Simulation summary

compound  symmetry  functional  result
Ni2IrSi  Fmmm  DFT (r2SCAN)  hull distance 19 meV/atom; cohesive energy (E<sub>coh</sub>) 5.70 eV/atom; density of states at the Fermi level 0.57 per eV per atom; γ<sub>bare</sub> 5.36 mJ/(mol K²); calculated density 12.02 g/cm^3; formation energy with SOC -0.417 eV/atom
Al<sub>2</sub>Mg<sub>2</sub>Zn  #127  DFT (r2SCAN)  hull distance 99 meV/atom; cohesive energy (E<sub>coh</sub>) 2.38 eV/atom; density of states at the Fermi level 0.30 per eV per atom; γ<sub>bare</sub> 3.55 mJ/(mol K²); calculated density 2.91 g/cm^3